Simulation summary

MACE-MPA-0 (machine-learned potential) gives Ba2SrMn2O8 (R-3m) (+1.5% biaxial strain in the (0001) plane) a lowest zone-center optical phonon frequency (negative if imaginary) of -79.61 1/cm.
MACE-MPA-0 (machine-learned potential) predicts that TaNbCo4 (F-43m) has a lowest zone-center optical phonon frequency (negative if imaginary) of 72.10 1/cm.
DFT (PBEsol) gives trirutile ZnTa<sub>2</sub>O<sub>6</sub> (+1.5% axial strain in the [001] direction) a lowest zone-center optical phonon frequency (negative if imaginary) of 33.34 1/cm, an average high-frequency dielectric constant of 5.679, an orientationally averaged refractive index in the long-wavelength limit of 2.383 and a n<sub>e</sub> − n<sub>o</sub> of 0.087.
r2SCAN meta-GGA gives orthorhombic Au<sub>2</sub>GeTe<sub>3</sub> (Imm2, #44) a lowest zone-center optical phonon frequency (negative if imaginary) of 21.91 1/cm.
PET-OMat-S (machine-learned potential) predicts that CaScNi2As2 (P-3m1) has a lowest zone-center optical phonon frequency (negative if imaginary) of -39.80 1/cm.
HISS gives monoclinic ordered Ga<sub>0.25</sub>Al<sub>0.75</sub>P<sub>0.75</sub>Sb<sub>0.25</sub> (Cm, #8) a lowest zone-center optical phonon frequency (negative if imaginary) of 71.97 1/cm.
PET-OMAD-S (machine-learned potential) gives tetragonal MgCuZnCdSe<sub>4</sub> (I-4, #82) (pressurized to 4 GPa) a lowest zone-center optical phonon frequency (negative if imaginary) of 54.16 1/cm.
DFT (PBEsol) gives Al6P5As (C222) (+2.4% uniaxial strain along [010]) a lowest zone-center optical phonon frequency (negative if imaginary) of 107.6 1/cm, an average κ<sub>L</sub> at 300 K of 38.90 W m-1 K-1 and a κ<sub>l</sub>,avg (300 K, no isotope scattering) of 38.90 W m-1 K-1.
HSEsol gives tetragonal Pt<sub>2</sub>Cu<sub>3</sub> (I4/mmm, #139) a lowest zone-center optical phonon frequency (negative if imaginary) of 78.47 1/cm.
r2SCAN meta-GGA predicts that Ag2CdGeSeTe3 (Cm) has a lowest zone-center optical phonon frequency (negative if imaginary) of 26.99 1/cm.
PET-OMat-S (machine-learned potential) gives tetragonal Rh<sub>4</sub>Ru<sub>5</sub> (I4/mmm, #139) a lowest zone-center optical phonon frequency (negative if imaginary) of 144.0 1/cm.
EAM (force field) predicts that monoclinic Co<sub>3</sub>PtPd<sub>2</sub> (C2/m, #12) has a lowest zone-center optical phonon frequency (negative if imaginary) of 92.98 1/cm.
EAM (force field) gives monoclinic Co<sub>2</sub>Pt<sub>5</sub>Ni<sub>5</sub> (C2/m, #12) a lowest zone-center optical phonon frequency (negative if imaginary) of 82.71 1/cm.
HSE06 hybrid DFT gives PdPbF6 (R-3) (+2% biaxial strain in the (0001) plane) (remark: doubtful: it relaxed to a cell whose proportions differ from the given one's by over 8%) a lowest zone-center optical phonon frequency (negative if imaginary) of 49.51 1/cm.
r2SCAN meta-GGA gives Na4Se3S (P3m1) a lowest zone-center optical phonon frequency (negative if imaginary) of 46.81 1/cm.
DFT-LDA gives HgMgSe2 (Pmc21) (+3.6% biaxial strain in the (001) plane) a lowest zone-center optical phonon frequency (negative if imaginary) of 21.59 1/cm.
DFT-LDA predicts that open-framework Si (Si24) has a lowest zone-center optical phonon frequency (negative if imaginary) of 54.23 1/cm.
r2SCAN+rVV10 predicts that CdPb2As2 (R-3m) (on the lattice of CdSn2As2) has a lowest zone-center optical phonon frequency (negative if imaginary) of 58.74 1/cm.
BEEF-vdW predicts that tetragonal CsAgH<sub>3</sub> (I4/mmm, #139) has a lowest zone-center optical phonon frequency (negative if imaginary) of 47.74 1/cm.
PET-OMat-S (machine-learned potential) predicts that hexagonal LaNiBi (P6<sub>3</sub>/mmc, #194) has a lowest zone-center optical phonon frequency (negative if imaginary) of -50.11 1/cm.
rigid-ion Morse (force field) predicts that rutile SnO2 (P42/mnm) (+2.4% shear strain between [001] and [110]) has a lowest zone-center optical phonon frequency (negative if imaginary) of 171.2 1/cm.
r2SCAN meta-GGA gives orthorhombic Ga<sub>2</sub>SeTe<sub>2</sub> (Imm2, #44) (+3% biaxial strain parallel to (001)) a lowest zone-center optical phonon frequency (negative if imaginary) of 50.16 1/cm, an average high-frequency dielectric constant of 8.188 and an orientationally averaged refractive index in the long-wavelength limit of 2.861.
r2SCAN+D3(BJ) gives C5H5BrClN (Pca21) (at 0.5 GPa) a lowest zone-center optical phonon frequency (negative if imaginary) of 14.82 1/cm.
PET-MAD-S 1.6 (machine-learned potential) gives rhombohedral ScInS<sub>2</sub> (R-3m, #166) a lowest zone-center optical phonon frequency (negative if imaginary) of 30.78 1/cm.
r2SCAN+rVV10 gives Ni5SbTe2 (I4/mmm) (at 2 GPa) a lowest zone-center optical phonon frequency (negative if imaginary) of 72.72 1/cm.
HSE06 hybrid DFT gives NiLuZn (P-62m) a lowest zone-center optical phonon frequency (negative if imaginary) of 39.74 1/cm.
MACE-MPA-0 (machine-learned potential) gives hexagonal NbNiAg (P6<sub>3</sub>/mmc, #194) a lowest zone-center optical phonon frequency (negative if imaginary) of 51.22 1/cm.
DFT (PBEsol) gives tetragonal ordered AlP<sub>0.8</sub>As<sub>0.2</sub> (I-4, #82) a lowest zone-center optical phonon frequency (negative if imaginary) of 134.1 1/cm, an average high-frequency dielectric constant of 8.548, an average κ<sub>L</sub> at 300 K of 38.12 W m-1 K-1, a κ<sub>L</sub> (⊥ c, 300 K) of 38.37 W m-1 K-1, a lattice thermal conductivity in the c direction at 300 K of 37.61 W m-1 K-1 and a κ<sub>l</sub>,avg (300 K, no isotope scattering) of 38.12 W m-1 K-1.
PET-OMAD-S (machine-learned potential) predicts that Cd2Zn4S3Se3 (P3m1) (+1% biaxial strain in the (10-10) plane) has a lowest zone-center optical phonon frequency (negative if imaginary) of 28.23 1/cm.
HSE06 hybrid DFT gives Ba3HfZrTiO9 (P3m1) (+2% biaxial strain in the (0001) plane) a lowest zone-center optical phonon frequency (negative if imaginary) of 53.95 1/cm.
When unstrained SiC (4H, P63mc) is measured, the thermal conductivity is 345 W/(m K) (single crystal, along c, 300 K, semi-insulating). When unstrained SiC (phase not stated) is measured, the thermal conductivity is 5 W/(cm K). When unstrained SiC (α, P63mc) is measured, the thermal conductivity is 490 W/(m K) (in the basal plane). DFT (PBEsol) predicts that wurtzite SiC (-0.8% axial strain in the [1-100] direction) has a lowest zone-center optical phonon frequency (negative if imaginary) of 252.4 1/cm, an average κ<sub>L</sub> at 300 K of 509.0 W m-1 K-1, a κ<sub>L</sub> (⊥ c, 300 K) of 536.1 W m-1 K-1, a lattice thermal conductivity in the c direction at 300 K of 454.9 W m-1 K-1 and a κ<sub>l</sub>,avg (300 K, no isotope scattering) of 578.1 W m-1 K-1.
HSE06+D3(BJ) gives monoclinic AgAuCl<sub>4</sub> (C2/c, #15) (-1% biaxial strain parallel to (001)) a lowest zone-center optical phonon frequency (negative if imaginary) of 27.81 1/cm.